Computed values

Calculations on PtCu3Al [Imm2] with r2SCAN yield a conventional cell volume of 127.4 Å³, a number of formula units Z of 2 and a volume per atom of 12.74 Å³.
Calculations on Co5Ni [P4/mmm] with r2SCAN yield a conventional cell volume of 64.69 Å³ and a number of atoms in the cell of 6.
Calculations on NaCl-type CdS with r2SCAN yield a unit cell volume (Z = 4) of 162.2 Å³.
Calculations on hexagonal Ti2Hf [No. 191] with r2SCAN yield a cell volume (Z = 1) of 57.42 Å³.
Calculations on Ti5Se4S2Cl8 [P-1] with r2SCAN+rVV10 yield a cell volume V (19 atoms) of 496.8 Å³ and a volume per atom of 26.15 Å³.
With PBEsol, we obtain for hexagonal PtMn3 [No. 194] a unit cell volume of 91.91 Å³ and a number of formula units Z of 2.
Calculations on triclinic Ni11P5 [No. 1] with r2SCAN yield a volume of the unit cell of 179.4 Å³ and a number of atoms in the cell of 16.
With PBEsol, we obtain for full-Heusler GaFeCo2 a volume of the conventional unit cell of 179.0 Å³ and a number of formula units Z of 4.
Calculations on monoclinic FeNbTa2Zr2 [No. 12] with PBEsol yield a unit cell volume (Z = 2) of 217.2 Å³ and a volume per atom of 18.10 Å³.
With PET-OMAD-S+D3(BJ) (machine-learned potential), we obtain for trigonal Al2GaAs3 [No. 156] a volume of the conventional unit cell (Z = 1) of 133.1 Å³ and a volume per atom of 22.18 Å³.
With r2SCAN+D3(BJ), we obtain for monoclinic NbSn2Se5S [No. 8] a volume of the unit cell of 452.1 Å³, a number of formula units Z of 2 and a volume per atom of 25.12 Å³.
With r2SCAN+rVV10, we obtain for Mg3Mn2V2O8 [C2/m] a cell volume (30 atoms) of 300.0 Å³.
With PBEsol, we obtain for monoclinic HgAgPS2O2 [No. 5] a cell volume of 270.4 Å³, a number of formula units Z of 2 and a volume per atom of 19.32 Å³.
Calculations on Ag2BiPO6 [R3] with LDA yield a unit-cell volume (hexagonal axes) of 361.6 Å³ and a number of formula units Z of 3.
With vdW-DF3-opt1, we obtain for tetragonal Ga2Ru2LaB [No. 123] a unit cell volume of 97.60 Å³ and a number of formula units Z of 1.
With SevenNet-l3i5 (machine-learned potential), we obtain for tetragonal FeLiAs [No. 129] (remark: doubtful: it relaxed to a cell whose proportions differ from the given one's by over 8%) a volume of the conventional unit cell (Z = 2) of 90.64 Å³.